Calculated properties

r2SCAN meta-GGA gives FeSr3N3 [P6_3/m] (at 300 K) (remark: metallic, and in good metals electrons carry most of the heat; the lattice part leaves out scattering by electrons, so may be too high) a phonon thermal conductivity of 4.8 W/m·K, an isotopically pure lattice thermal conductivity of 4.8 W/m·K, a lattice thermal conductivity of a polycrystal with 100 nm grains of 2.8 W/m·K, a thermal diffusivity α (lattice only) of 2.6 mm²/s, an isochoric heat capacity Cv of 1.85 MJ/(m³ K) and a heat-capacity-weighted mean anharmonic linewidth relative to frequency (%) of 2.3.
r2SCAN meta-GGA predicts that SnNi2Ti2Sb [I-42d] (at 300 K) (remark: metallic, and in good metals electrons carry most of the heat; the lattice part leaves out scattering by electrons, so may be too high) has a phonon thermal conductivity of 12 W/m·K, an isotopically pure lattice thermal conductivity of 13 W/m·K, a lattice thermal conductivity of a polycrystal with 100 nm grains of 7.0 W/m·K, a thermal diffusivity α (lattice only) of 5.5 mm²/s, an isochoric heat capacity Cv of 2.25 MJ/(m³ K) and a heat-capacity-weighted mean anharmonic linewidth relative to frequency (%) of 0.69.
r2SCAN meta-GGA gives chalcopyrite GaCuSe2 (at 600 K) a phonon thermal conductivity of 3.6 W/m·K, an isotopically pure lattice thermal conductivity of 3.6 W/m·K, a lattice thermal conductivity of a polycrystal with 100 nm grains of 1.8 W/m·K, a thermal diffusivity α (lattice only) of 1.9 mm²/s, an isochoric heat capacity Cv of 1.87 MJ/(m³ K) and a heat-capacity-weighted mean anharmonic linewidth relative to frequency (%) of 4.4.
r2SCAN meta-GGA gives Ga2Cu2Se3S [C2] (at 600 K) a lattice contribution to the thermal conductivity parallel to a of 3.3 W/m·K, a phonon thermal conductivity along b of 3.1 W/m·K and a κL along c of 3.0 W/m·K.
r2SCAN meta-GGA gives AuLaOSe [Cmme] (at 300 K) a phonon thermal conductivity of 2.8 W/m·K, an isotopically pure lattice thermal conductivity of 2.8 W/m·K, a lattice thermal conductivity of a polycrystal with 100 nm grains of 2.3 W/m·K, a thermal diffusivity α (lattice only) of 1.5 mm²/s, an isochoric heat capacity Cv of 1.84 MJ/(m³ K) and a heat-capacity-weighted mean anharmonic linewidth relative to frequency (%) of 3.0.
r2SCAN meta-GGA predicts that BaGeSi3O9 [P-6c2] (at 600 K) has a phonon thermal conductivity of 2.6 W/m·K, an isotopically pure lattice thermal conductivity of 2.6 W/m·K, a lattice thermal conductivity of a polycrystal with 100 nm grains of 2.3 W/m·K, a thermal diffusivity α (lattice only) of 0.92 mm²/s, an isochoric heat capacity Cv of 2.78 MJ/(m³ K) and a heat-capacity-weighted mean anharmonic linewidth relative to frequency (%) of 3.4.
r2SCAN+rVV10 gives InSe3 [P1] (at 300 K) a lattice contribution to the thermal conductivity parallel to a of 2.0 W/m·K, a phonon thermal conductivity along b of 0.60 W/m·K and a κL along c of 0.87 W/m·K.
r2SCAN meta-GGA gives In3BiSr2O8 [R3m] (at 300 K) a phonon thermal conductivity of 4.3 W/m·K, an isotopically pure lattice thermal conductivity of 4.3 W/m·K, a lattice thermal conductivity of a polycrystal with 100 nm grains of 2.7 W/m·K, a thermal diffusivity α (lattice only) of 2.0 mm²/s, an isochoric heat capacity Cv of 2.17 MJ/(m³ K) and a heat-capacity-weighted mean anharmonic linewidth relative to frequency (%) of 2.6.
r2SCAN meta-GGA predicts that BiAl2SbO8 [Cmmm] (at 600 K) has a lattice contribution to the thermal conductivity parallel to a of 12 W/m·K, a phonon thermal conductivity along b of 8.5 W/m·K and a κL along c of 12 W/m·K.
r2SCAN+rVV10 predicts that PdNb2Se2S4 [C2/m] (at 300 K) has a phonon thermal conductivity of 16 W/m·K, an isotopically pure lattice thermal conductivity of 16 W/m·K, a lattice thermal conductivity of a polycrystal with 100 nm grains of 8.2 W/m·K, a thermal diffusivity α (lattice only) of 8.5 mm²/s, an isochoric heat capacity Cv of 1.83 MJ/(m³ K) and a heat-capacity-weighted mean anharmonic linewidth relative to frequency (%) of 0.86.
r2SCAN+rVV10 predicts that ferroelectric Sn2P2S6 (at 300 K) has a phonon thermal conductivity of 0.67 W/m·K, an isotopically pure lattice thermal conductivity of 0.67 W/m·K, a lattice thermal conductivity of a polycrystal with 100 nm grains of 0.55 W/m·K, a thermal diffusivity α (lattice only) of 0.44 mm²/s, an isochoric heat capacity Cv of 1.54 MJ/(m³ K) and a heat-capacity-weighted mean anharmonic linewidth relative to frequency (%) of 5.3. As measured, Sn2P2S6 (Pc) has a thermal conductivity of 0.5 W/(m K) (single crystal, 298 K, component along Cartesian axis 1).
r2SCAN meta-GGA predicts that La2Pt2O5 [P42/m] (at 300 K) has a lattice contribution to the thermal conductivity parallel to a of 7.0 W/m·K, a phonon thermal conductivity along b of 7.0 W/m·K and a κL along c of 12 W/m·K.
r2SCAN meta-GGA predicts that protoenstatite (MgSiO3) (at 300 K) has a phonon thermal conductivity of 5.1 W/m·K, an isotopically pure lattice thermal conductivity of 5.2 W/m·K, a lattice thermal conductivity of a polycrystal with 100 nm grains of 4.3 W/m·K, a thermal diffusivity α (lattice only) of 2.0 mm²/s, an isochoric heat capacity Cv of 2.50 MJ/(m³ K) and a heat-capacity-weighted mean anharmonic linewidth relative to frequency (%) of 1.7. Experiment gives MgSiO3 (enstatite, Pbca) a thermal conductivity of 4.5 W/(m K) (298 K, average of literature measurements, mostly 20-35 C).
r2SCAN+rVV10 gives Sc4GeTe4 [C2/m] (at 600 K) a lattice contribution to the thermal conductivity parallel to a of 2.2 W/m·K, a phonon thermal conductivity along b of 3.4 W/m·K and a κL along c of 2.2 W/m·K.
r2SCAN meta-GGA gives MnLiAs [P4/nmm] (at 300 K) a phonon thermal conductivity of 9.2 W/m·K, an isotopically pure lattice thermal conductivity of 9.3 W/m·K, a lattice thermal conductivity of a polycrystal with 100 nm grains of 5.6 W/m·K, a thermal diffusivity α (lattice only) of 4.4 mm²/s, an isochoric heat capacity Cv of 2.08 MJ/(m³ K) and a heat-capacity-weighted mean anharmonic linewidth relative to frequency (%) of 1.3.
r2SCAN meta-GGA predicts that Li2CoSnS4 [Pc] (at 300 K) has a phonon thermal conductivity of 8.4 W/m·K, an isotopically pure lattice thermal conductivity of 8.6 W/m·K, a lattice thermal conductivity of a polycrystal with 100 nm grains of 4.2 W/m·K, a thermal diffusivity α (lattice only) of 4.9 mm²/s, an isochoric heat capacity Cv of 1.72 MJ/(m³ K) and a heat-capacity-weighted mean anharmonic linewidth relative to frequency (%) of 1.1.